formula & space group & theory & Fermi-level density of states [per eV per atom] \\
\hline
PtPd2Ba4 & I-42d, tetragonal & DFT (r2SCAN) & 0.44 \\
ZnZrHf4 & P4/mmm, tetragonal & DFT (r2SCAN) & 1.10 \\
Sr2LiGe3 & Fmmm, orthorhombic & DFT (r2SCAN) & 0.18 \\
AlNi2Mg3La2 & Cm, monoclinic & DFT (r2SCAN) & 0.43 \\
Ce3Ni2B2N3 & I4/mmm & DFT (r2SCAN) & 0.61 \\
Al2Cu2Sc & I4/mmm, tetragonal & DFT (r2SCAN) & 0.47 \\
AlInMg3 & Pnma, orthorhombic & DFT (r2SCAN) & 0.36 \\
Ti3RuPd2 & P4/mmm & DFT (r2SCAN) & 0.62 \\
ScGe & Pnma & DFT (r2SCAN) & 0.42 \\
Pt2PdSrGe2 & P-3m1, trigonal & DFT (r2SCAN) & 0.40 \\
CePu2H8 & Immm & DFT (r2SCAN) & 0.26 \\
Cu2LaCa & P63/mmc, hexagonal & DFT (r2SCAN) & 0.90 \\
BiPtMg2 & P4/mmm, tetragonal & DFT (r2SCAN) & 0.37 \\
Y4GeAsS2 & P2/m, monoclinic & DFT (r2SCAN) & 0.21 \\
MoNi2B4 & Immm & DFT (r2SCAN) & 0.41 \\
Sr4Cu3Ag & Pmm2 & DFT (r2SCAN) & 0.58 \\
Zn2AuPtBa & I4mm, tetragonal & DFT (r2SCAN) & 0.43 \\
Bi2GaIn4 & Cmmm, orthorhombic & r2SCAN+rVV10 & 0.44 \\
NiY2Se & Cmcm, orthorhombic & DFT (r2SCAN) & 0.76 \\
PtCu2Sn4 & R-3m & DFT (r2SCAN) & 0.35 \\
Ir5Y11O28 & P1, triclinic & DFT (r2SCAN) & 0.12 \\
ZnIr5Sc2B2 & P4/mbm, tetragonal & DFT (r2SCAN) & 0.30 \\
InAu3Sc2 & P-3m1, trigonal & DFT (r2SCAN) & 0.53 \\
AlZn5Au5 & P-1, triclinic & DFT (r2SCAN) & 0.23 \\
In6Au4Rb & P-6m2, hexagonal & DFT (r2SCAN) & 0.32 \\
Pd9Ti5P7 & Amm2, orthorhombic & DFT (r2SCAN) & 0.43 \\
Au3PtCa & Cmcm, orthorhombic & DFT (r2SCAN) & 0.35 \\
PtMg3Y & P21/m, monoclinic & DFT (r2SCAN) & 0.49 \\
Zn11IrHf & C2/m, monoclinic & DFT (r2SCAN) & 0.27 \\
PuFeCsS3 & P21/m, monoclinic & r2SCAN+rVV10 & 0.12 \\
NbSe4 & P4/mcc & DFT (r2SCAN) & 0.23 \\
Ti2Am2O5S2 & I4/mmm, tetragonal & DFT (r2SCAN) & 0.057 \\